First-principles data

formula	space group	system	functional	remark	result
CmAsO4	I4_1/a, tetragonal	-	HSE06 hybrid DFT	-	calculated Eg 5.5 eV
Y2Pt5Cu2Au	P4/mbm, tetragonal	-	r2SCAN meta-GGA	-	400–700 nm absorption cross section per volume of a sphere in water in the small-particle limit 13 μm²/μm³; 700–1350 nm absorption cross section per volume of a sphere in water in the small-particle limit 4.2 μm²/μm³
Cu8Zn2Ga	C2/m	-	r2SCAN meta-GGA	-	Cu 3d PDOS at EF (states/eV/Cu atom) 0.088; Zn 3d PDOS at EF (states/eV/Zn atom) 0.008; Ga 4s PDOS at EF (states/eV/Ga atom) 0.094; Ga 4p PDOS at EF (states/eV/Ga atom) 0.48
NbRhGe	F-43m, cubic	-	HSE06 hybrid DFT	-	calculated Eg 1.3 eV
CdHg2ZnTe4	R3m	on the lattice of MgHg2ZnTe4	HSE06 hybrid DFT	-	calculated lowest direct band-gap energy E_dir 0.732 eV
Ba2MgSeO6	Fm-3m	-	r2SCAN meta-GGA	-	electron effective mass m* 0.33 m0
ErAsSe	Pnma	-	r2SCAN+rVV10	-	bulk modulus K 87 GPa
haydeeite (MgH6Cu3O6Cl2)	-	neutral interstitial lithium atom (Li(i)), 36-atom simulation cell, with respect to the elemental phases	MACE-MPA-0 (machine-learned potential)	-	defect formation energy -1.8 eV
Ru3Pt	Imm2, orthorhombic	-	r2SCAN meta-GGA	-	distance from ruthenium to the furthest atom in its first coordination sphere 2.735 Å
C9H13EuN4O9	P-1, triclinic	-	r2SCAN+rVV10	-	saturation magnetisation μ_0M_s 0.22 T; spin polarisation P(EF) 64 %
CaPdAg	Imma, orthorhombic	-	r2SCAN meta-GGA	-	intensity reflection coefficient at 450 nm 55 %; intensity reflection coefficient at 550 nm 55 %; intensity reflection coefficient at 633 nm 62 %; intensity reflection coefficient at 650 nm 62 %
CsPb3Br7	C2/m, monoclinic	-	r2SCAN+rVV10	-	V/N 34 Å³/atom
BaCdSb	C2/m, monoclinic	-	HSE06 hybrid DFT	-	calculated Eg (direct) 1.11 eV; bandgap calculated with spin–orbit coupling (SOC) 0.66 eV; calculated direct gap Eg,dir with spin-orbit coupling included 1.06 eV
Ta2RuRh	Fm-3m, cubic	-	RPA@r2SCAN	-	enthalpy of formation -0.3 eV per atom
a-AlTaHfOx (Al:Ta:Hf = 66:20:14)	-	-	r2SCAN+rVV10	a learned potential made the glass	density (d) 5.618 g/cm³; Young's modulus E 156.204 GPa; average cation coordination number 5.184; mean bond distance 1.906 Å; E_form -3.259 eV per atom
Cs2YPu3O12	C2/m, monoclinic	-	r2SCAN shifted to the HSE06 gap	-	calculated blueshift of the absorption onset from the bandgap 0.10 eV; E_onset (direct absorption, α = 10/μm) 2.43 eV; α_dir(589 nm) 0.00 per μm; ideal solar cell efficiency for a 0.5 μm thick absorber with direct absorption only 15.8 %
β-SrSi2	I4_1/amd, tetragonal	-	isotropic Eliashberg theory in r2SCAN	-	superconducting critical temperature Tc (isotropic Migdal–Eliashberg, r2SCAN, with any spin–orbit coupling correction) 0.3 K
RhSb2	P2_1/c, monoclinic	-	r2SCAN meta-GGA	-	minimum Rh–Sb interatomic distance 2.60 Å
Zn2SnGeN4	I-4, tetragonal	under uniaxial strain of -1% in the [001] direction	PBEsol0+SOC	-	calculated Eg 2.6 eV
Y3Mg3Pd2Pt	P-62m, hexagonal	-	r2SCAN meta-GGA	-	unscreened Drude plasma energy 3.41 eV; minimum Drude plasma frequency over polarization directions 2.76 eV; lowest-energy plasmon 11.62 eV; plasmonic figure of merit −ε′/ε″ at 633 nm 0.54; fraction of incident sunlight absorbed by an opaque specimen 37 %; daylight transmittance of a 10 nm film 34 %
GaN	-	beryllium–boron defect pair (Be(Ga)–B(Ga))	HSE06 hybrid DFT	-	(-1/0) charge transition level above the VBM 0.94 eV; (-1/0) charge transition level below the CBM 2.26 eV
Fe2HBr6	P-1, triclinic	-	HSE06 hybrid DFT	-	magnitude of the largest Fe magnetic moment within atomic spheres 3.87 Bohr magnetons; magnitude of the largest Br magnetic moment within atomic spheres 0.20 Bohr magnetons
MnFeB	C2/m, monoclinic	(100)-oriented surface	r2SCAN meta-GGA	-	work function 3.9 eV
Ca3Rh4In4	I-43m, cubic	-	r2SCAN meta-GGA	-	intraband plasma frequency 2.00 eV; r.m.s. Fermi speed 2.93 ×10⁵ m/s; resistivity–mean free path product (ρλ) 39.5 ×10⁻¹⁶ Ω m²